{"compound": "Cu2Ge", "space_group": "P-62m", "method": "HSE", "remark": "doubtful: it includes the strain energy of another functional's geometry", "energy of formation [eV per atom]": 0.15}
{"compound": "Ga2Sb4N3P3", "space_group": "P3m1", "method": "PET-MAD-S 1.6 (machine-learned potential)", "energy of formation [eV per atom]": 0.24}